When CoScP in P-62m is calculated with r²SCAN, the cell volume per atom is 13.8 A^3/atom.